CaGa2As2 in R-3m, Ge on As's site, in the growth that favours it most / r2SCAN with HSE06 band edges (remark: Its formation energy is below zero at every Fermi level, so either the crystal takes up this defect in bulk, or a competing phase that would limit it isn't listed) / formation energy with Fermi level at valence band top (charge 0): -0.18 eV / formation energy with Fermi level at valence band top (charge -1): -0.18 eV
layered perovskite K2La2Ti3O10 / DFT-r2SCAN / mean longitudinal polar phonon: 60 meV
MgTaNi2 in P4/mmm / DFT-r2SCAN / volume: 13.9 Å³ per atom
In2SnSe4 in Pnma / DFT-HSE06 / calculated band gap: 1.07 eV
Hf2CoIn in P4/mmm / DFT-r2SCAN / formation energy: -0.26 eV per atom
TiCr4B10 in P-6m2 / DFT-r2SCAN / volume: 7.9 Å³ per atom
RhPt in P4/nmm / DFT-HSE06 / volume: 14.3 Å³ per atom
Na17Al5O16 in Cm / DFT-r2SCAN / energy above hull: 0.0 meV/atom / cohesive energy: 4.32 eV/atom / density: 2.58 g/cm³
KTlCdGeTe4 in I222 / r2SCAN+rVV10 / elastic constant (C11): 61.4 GPa / elastic constant (C12): 14.0 GPa / elastic constant (C13): 13.2 GPa / elastic constant (C22): 39.0 GPa / elastic constant (C23): 17.1 GPa / elastic constant (C33): 37.9 GPa
Ti4SnO10 in P1, no spin / DFT-r2SCAN / formation energy: -3.00 eV per atom
Zn2Sn2As3N in C2, missing zinc atom, assuming phase equilibrium with the bulk decomposition products / r2SCAN with HSE06 band edges (remark: further charges may be stable) / formation energy with Fermi level at valence band top (charge +2): 2.54 eV / formation energy with Fermi level at valence band top (charge +1): 2.39 eV / formation energy with Fermi level at valence band top (charge 0): 2.27 eV / formation energy with Fermi level at valence band top (charge -2): 3.25 eV
ordered Mg0.5Cd0.5Se in R3m, hole-type charge carriers / HSE06+SOC / highest power factor over relaxation time (300 K): 6.4 ×10¹⁰ W/(m K² s) / highest power factor over relaxation time (600 K): 18 ×10¹⁰ W/(m K² s) / highest power factor over relaxation time (900 K): 36 ×10¹⁰ W/(m K² s)